Calculated properties

[rVV10] gray arsenic (#166), -3% [112̄0] uniaxial strain: wavenumber of the lowest-lying optical phonon at the Brillouin zone centre (negative if imaginary) = 182.7 cm-1
[DFT (r2SCAN)] Ti₃Fe₂Ru (#123): 450 nm reflectance = 56 %, 550 nm reflectance = 57 %, 633 nm reflectance = 56 %, 650 nm reflectance = 55 %